DFT-r2SCAN predicts that HfVPt6 in #123 has a modulus of elasticity in shear of 110 GPa, a Young's modulus of 287 GPa, a Poisson ratio (ν) of 0.31, a crystallographic density Dx of 18.7 g/cm3, a hydrostatic bulk modulus of 248 GPa and a universal elastic anisotropy index of 0.39.